First-principles data

Q: What does optPBE-vdW give for the CoRuP₂(0 0 1) surface [P2₁/m] (film 17.3 angstroms in thickness)?
A: The density of states N(E) averaged over approximately EF ± 0.2 eV is 0.478 states/eV per atom.

Measurements on Sc2(SeO4)3 (P21/c) find a density of 3.37 g/cm³ (monoclinic, X-ray density).
Q: What does DFT-r2SCAN give for Sc₂(SeO₄)₃ [P2₁/c]?
A: The energy above the convex hull is 0.0 meV/atom, the crystal binding energy relative to isolated atoms is 4.58 eV per atom and the volumetric mass density is 3.36 g/cm^3.

Q: What does DFT-r2SCAN give for FeRh₉Ga₂ [P4/mmm]?
A: The first-neighbor distance r(Fe–Rh) is 2.66 Å, the closest Rh–Rh contact distance is 2.66 Å and the first-neighbor distance r(Rh–Ga) is 2.68 Å.

Task: estimate the DFT-r2SCAN result for SrMg4In15 [P4/mmm].
Answer: reflectance at 450 nm 86 %, reflectance at 550 nm 88 %, reflectance at 633 nm 88 % and reflectance at 650 nm 89 %

Task: estimate the r2SCAN+rVV10 result for Rb₂PbSnBr₆ [P2₁/c].
Answer: hole effective mass at 2° from the c* axis 0.25 m_0, hole mass 2° off the a-axis 0.30 m_0 and m*h,b 0.32 m_0

Task: estimate the DFT-r2SCAN result for ZrPdGa₂ [P4/mmm].
Answer: first-neighbor distance r(Pd–Ga) 2.87 Å and first-neighbor distance r(Zr–Ga) 2.87 Å

In experiments on Fe3Al2Si3O12 (almandine, Ia-3d), the Young's modulus is 241.8 GPa and the Poisson's ratio is 0.27. In experiments on Fe3Al2Si3O12 (garnet, Ia-3d), the density is 4.32 g/cm³. In experiments on Fe3Al2Si3O12 (garnet, Ia-3d), the shear modulus is 98 GPa (298 K) and the bulk modulus is 176 GPa (298 K, adiabatic).
Q: What does r2SCAN+U give for Fe3Al2Si3O12 [Cc]?
A: The G-modulus is 96.5 GPa, the modulus of elasticity in tension is 245 GPa, the Poisson's coefficient ν is 0.27, the volumetric mass density is 4.31 g/cm^3, the incompressibility K is 180 GPa and the A^U is 0.00.

Task: estimate the r2SCAN shifted to the HSE06 gap result for Ag₂ZrS₃ [Cc].
Answer: calculated absorption edge offset above Eg 0.24 eV, direct-transition absorption onset at α = 10 × 10⁴ cm⁻¹ 2.18 eV, direct absorption coefficient at 589 nm 7.8 per μm and theoretical maximum power conversion efficiency of a 0.5 μm thick solar cell from direct absorption 23.6 %

Q: What does r2SCAN, against HSE06's band edges give for a lanthanum vacancy in La₃SnO₆ [R-3]?
A: The donor level below the CBM is 1.73 eV, the energy of the defect's acceptor level (E_VBM = 0) is 1.58 eV and the depth of the defect's deepest level from the nearer band edge is 1.58 eV.

Q: What does DFT-r2SCAN give for the half-Heusler ScNiBi(1 1 0) surface (top layer ScNiBi, then ScNiBi)?
A: The perpendicular relaxation of the outermost scandium atoms away from the slab's central plane is -0.16 Å, the perpendicular relaxation of the outermost nickel atoms away from the slab's central plane is -0.21 Å and the perpendicular relaxation of the outermost bismuth atoms away from the slab's central plane is 0.21 Å.

Task: estimate the DFT-r2SCAN result for La₂P₃ [R-3m].
Answer: imaginary dielectric function ε2 (interband only) at 3 eV 13 and imaginary dielectric function ε2 (interband only) at 5 eV 7.7

Q: What does DFT-r2SCAN give for SrMgIr [Pnma]?
A: The iridium 5d occupation number per atom is 8.9 and the Ir 5d-band center vs. EF (occupied states) is -1.50 eV.

Q: What does DFT-r2SCAN give for Cr5B3 [I4/mcm] (remark: metallic, and in good metals electrons carry most of the heat)?
A: The ratio of bulk modulus to shear modulus is 1.44, the longitudinal sound velocity vL is 9.44 km s⁻¹, the transverse wave speed cT is 5.66 km s⁻¹, the vm is 6.26 km s⁻¹, the characteristic Debye temperature Θ is 896 K and the amorphous limit of the lattice thermal conductivity is 2.7 W/m·K.

Q: What does r2SCAN+rVV10 give for SnSe₂(0001) [P-3m1] grown on As₂S₃(010) [P2₁/c]?
A: The work of separation per unit area is 0.238 J m-2, the closest atomic contact across the interface is 3.31 Å and the interfacial dipole energy is -0.0108 eV.

Q: What does SevenNet-l3i5 (machine-learned potential) give for the TiNbVSn(1 1 0) surface [F-43m] (film 4.5 angstroms in thickness)?
A: The surface energy σ is 1.01 J m-2.

Q: What does r2SCAN+D3(BJ)-ATM give for InGa3N4 [R3m]?
A: The volume is 12.3 Å³/atom.